Calculated properties

Compound & Space group & Functional & Remark & Result \\
\hline
YGeO$_3$ & Cc, monoclinic & r2SCAN meta-GGA & - & unit-cell volume 565.6 Å³; number of atoms in the cell 40 \\
YbLa$_2$O$_4$I & P4/mmm, tetragonal & MACE-MPA-0 (machine-learned potential) & - & unit cell volume (Z = 1) 156.7 Å³; volume per atom 19.58 Å³ \\
Zr$_2$SiAsPo$_2$ & P$\bar{4}$m2, tetragonal & rev-vdW-DF2 & - & conventional cell volume 148.0 Å³; number of atoms in the cell 6 \\
Li12Mo5PoO24 & P1 & HSE06 hybrid DFT & - & unit cell volume (Z = 1) 575.8 Å³ \\
InGaO3 & R32 & DFT (PBE) & - & unit cell volume (hexagonal axes) 349.4 Å³; number of atoms in the cell 30 \\
Na$_2$AgPO$_4$ & I$\bar{4}$2m, tetragonal & DFT (PBEsol) & - & unit cell volume (16 atoms) 217.7 Å³ \\
SnPb$_3$STe$_3$ & Pmm2, orthorhombic & SOGGA11 & - & unit cell volume (Z = 1) 250.4 Å³ \\
Cd2ZnSe3 & P3m1 & PET-OMAD-S (machine-learned potential) & - & volume of the conventional unit cell 157.0 Å³; number of formula units Z 1; volume per atom 26.17 Å³ \\
InAlBSb3 & Imm2 & r2SCAN meta-GGA & - & volume of the unit cell (12 atoms) 326.1 Å³ \\
Pt$_3$PO$_4$F$_3$ & R3, rhombohedral & DFT (PBE) & - & conventional cell volume (hexagonal axes) 538.5 Å³; number of formula units Z 3; volume per atom 16.32 Å³ \\
NaDyO$_2$ & R$\bar{3}$m, rhombohedral & r2SCAN meta-GGA & - & cell volume (hexagonal axes) 164.8 Å³; number of formula units Z 3 \\
GeSb$_2$Te$_4$ & I$\bar{4}$m2, tetragonal & DFT-LDA & - & conventional cell volume 427.6 Å³; number of formula units Z 2; volume per atom 30.54 Å³ \\
Sr5Bi2O2 & P4/mmm & r2SCAN meta-GGA & - & unit cell volume (9 atoms) 261.5 Å³ \\
Sc2GaAlO6 & R3 & DFT (PBEsol) & - & volume of the conventional unit cell (hexagonal axes) 309.8 Å³; number of atoms in the cell 30 \\
BiSbSe$_3$ & C2/m, monoclinic & DFT-LDA & - & unit cell volume 537.9 Å³; number of formula units Z 4 \\
BaPb2N2 & P-3m1 & HISS+SOC & - & volume of the unit cell (Z = 1) 110.3 Å³; volume per atom 22.05 Å³ \\
NiHfS$_3$ & R$\bar{3}$, rhombohedral & r2SCAN+rVV10 & - & volume of the conventional unit cell (hexagonal axes) 551.7 Å³; number of atoms in the cell 30 \\
BeAlF5 & C2/c & r2SCAN meta-GGA & - & unit cell volume 299.3 Å³; number of formula units Z 4; volume per atom 10.69 Å³ \\
Rh6AuIn5 & Cmmm & r2SCAN meta-GGA & - & volume of the unit cell 391.0 Å³; number of formula units Z 2 \\
FeOCl & Pmmn, orthorhombic & rVV10 & not the ground state & conventional cell volume 96.39 Å³; number of formula units Z 2 \\
SrNbAsO$_2$ & P4/mmm, tetragonal & DFT-LDA & - & unit cell volume (5 atoms) 83.43 Å³; volume per atom 16.69 Å³ \\
InGaPSb & Pmm2, orthorhombic & DFT (PBE) & - & unit cell volume (4 atoms) 112.5 Å³ \\
Sr$_2$ScNbO$_6$ & R$\bar{3}$, rhombohedral & r2SCAN meta-GGA & - & unit-cell volume (hexagonal axes, Z = 3) 393.4 Å³ \\
AlB2-type YB$_2$ & - & r2SCAN meta-GGA & - & volume of the unit cell (Z = 1) 36.42 Å³ \\
Cu4NiSn & C2 & r2SCAN meta-GGA & - & unit cell volume 154.1 Å³; number of formula units Z 2 \\
GaAl$_2$Se$_3$Br$_2$ & P$\bar{3}$m1, trigonal & r2SCAN+D4 & - & conventional cell volume 431.5 Å³; number of formula units Z 2; volume per atom 26.97 Å³ \\
SrTl & Pm-3m & PBEsol+D3(BJ) & - & conventional cell volume 61.18 Å³; number of formula units Z 1; volume per atom 30.59 Å³ \\
Hf3Te2Se & R32 & r2SCAN meta-GGA & - & cell volume V (hexagonal axes, 18 atoms) 397.9 Å³; volume per atom 22.10 Å³ \\
Zr$_3$GeO$_8$ & P$\bar{4}$3m, cubic & r2SCAN meta-GGA & - & unit-cell volume 130.1 Å³; number of atoms in the cell 12; volume per atom 10.84 Å³ \\
Ti2Nb5Mo4 & I4/mmm & r2SCAN meta-GGA & - & unit cell volume 367.8 Å³; number of atoms in the cell 22; volume per atom 16.72 Å³ \\
Cu$_3$InGa$_2$Te$_6$ & Cm, monoclinic & BEEF-vdW & - & volume of the conventional unit cell 724.2 Å³; number of atoms in the cell 24; volume per atom 30.18 Å³ \\
InGa$_2$PAs$_2$ & P3m1, trigonal & optB88-vdW & - & unit cell volume 147.5 Å³; number of formula units Z 1 \\